Simulation summary

Pt2ScY2 (space group P4/mbm) by r2SCAN => energy above hull (E_hull) 56 meV/atom, cohesive energy per atom 5.84 eV/atom, total density of states (TDOS) at EF 0.57 per eV per atom, unrenormalised electronic heat capacity coefficient 6.75 mJ/(mol K²), density ρ 9.05 g cm⁻³, formation enthalpy with spin-orbit coupling -1.103 eV/atom